DFT results

Task: estimate the MACE-MPA-0 (machine-learned potential) result for PdNiSi2 (P21/m).
Answer: volume of the conventional unit cell (Z = 2) 107.1 Å³ and volume per atom 13.39 Å³

Q: What does DFT-r2SCAN give for Zr$_{3}$Pd$_{2}$ (P4/mbm)?
A: The volume of the conventional unit cell (10 atoms) is 198.1 Å³ and the volume per atom is 19.81 Å³.

Q: What does DFT-r2SCAN give for Re$_{2}$Al$_{2}$GeSi (Amm2)?
A: The volume of the conventional unit cell is 166.3 Å³, the number of formula units Z is 2 and the volume per atom is 13.86 Å³.

Task: estimate the r²SCAN0 result for Sr$_{15}$LaAcHf$_{15}$O$_{48}$ (P1).
Answer: volume of the conventional unit cell (80 atoms) 1102 Å³

Q: What does DFT-r2SCAN give for NiGaSi (Pnma)?
A: The volume of the conventional unit cell (12 atoms) is 162.8 Å³ and the volume per atom is 13.57 Å³.

Task: estimate the DFT-r2SCAN result for K$_{24}$Ag$_{7}$FeF$_{48}$ (P$\bar{1}$).
Answer: volume of the conventional unit cell (80 atoms) 1312 Å³ and volume per atom 16.40 Å³

Q: What does PET-OMat-S (machine-learned potential) give for Pb$_{2}$MgSnTe$_{4}$ (P4mm)?
A: The volume of the conventional unit cell is 263.5 Å³ and the number of atoms in the cell is 8.

Q: What does r²SCAN+SOC give for YZrAl$_{6}$ (P$\bar{6}$m2)?
A: The volume of the conventional unit cell (Z = 1) is 146.0 Å³.

Task: estimate the MACE-MPA-0 (machine-learned potential) result for Ga$_{3}$SbS$_{4}$ (I4/mmm).
Answer: volume of the conventional unit cell 337.2 Å³ and number of formula units Z 2

Task: estimate the DFT-r2SCAN result for MnFe$_{4}$Co$_{6}$Ge (Imm2).
Answer: volume of the conventional unit cell (24 atoms) 277.5 Å³

Task: estimate the DFT-r2SCAN result for La$_{3}$AlO (Pm$\bar{3}$m).
Answer: volume of the conventional unit cell (5 atoms) 127.8 Å³ and volume per atom 25.55 Å³

Q: What does MACE-MPA-0 (machine-learned potential) give for RuCoNi (I4mm)?
A: The volume of the conventional unit cell (Z = 2) is 72.11 Å³.